Q: What does AM05 give for Mo?
A: The cell volume V is 30.68 Å³ and the number of atoms in the cell is 2.

Task: estimate the r2SCAN result for La2CeO4Se [P4/mmm].
Answer: cell volume V 142.2 Å³ and number of formula units Z 1

Q: What does MACE-MPA-0 (machine-learned potential) give for AlO4P [No. 82]?
A: The cell volume V is 196.6 Å³ and the number of atoms in the cell is 12.

Task: estimate the r2SCAN result for Co2Ni6Cu2H5 [R-3m].
Answer: cell volume V (hexagonal axes) 354.1 Å³ and number of formula units Z 3

Task: estimate the rev-vdW-DF2 result for H3Nb2Se6Ta [No. 8].
Answer: cell volume V (Z = 2) 409.3 Å³ and volume per atom 17.05 Å³

Q: What does r2SCAN give for Au4O5Te [No. 107]?
A: The cell volume V is 311.1 Å³, the number of formula units Z is 2 and the volume per atom is 15.56 Å³.

Q: What does PET-OMAD-S (machine-learned potential) give for LiTlSe2 [I-42d]?
A: The cell volume V is 428.1 Å³, the number of formula units Z is 4 and the volume per atom is 26.76 Å³.

Task: estimate the r2SCAN result for HfTe [No. 187].
Answer: cell volume V 46.88 Å³ and number of atoms in the cell 2

Task: estimate the r2SCAN result for Co7Mg [No. 229].
Answer: cell volume V (16 atoms) 184.2 Å³

Q: What does HSEsol give for galenobismutite (Bi2PbS4)?
A: The cell volume V is 683.5 Å³, the number of formula units Z is 4 and the volume per atom is 24.41 Å³.

Q: What does PBEsol give for Cu2O [No. 224]?
A: The cell volume V is 76.97 Å³ and the number of atoms in the cell is 6.

Q: What does PBEsol give for CoCu2 [No. 164]?
A: The cell volume V is 66.47 Å³ and the number of formula units Z is 2.

Q: What does PET-OMat-S (machine-learned potential) give for anticotunnite Li2O?
A: The cell volume V is 94.37 Å³ and the number of formula units Z is 4.

Q: What does PET-OMat-S+D3(BJ) (machine-learned potential) give for In2Ga2AlP4As [Cm]?
A: The cell volume V is 452.7 Å³, the number of formula units Z is 2 and the volume per atom is 22.64 Å³.

Task: estimate the SevenNet-l3i5 (machine-learned potential) result for NbVW2 [No. 123].
Answer: cell volume V (4 atoms) 63.65 Å³

Task: estimate the HSE03 result for zeta-Mn2N [Pbcn] (remark: doubtful: it relaxed to a cell whose proportions differ from the given one's by over 8%).
Answer: cell volume V 161.7 Å³ and number of atoms in the cell 12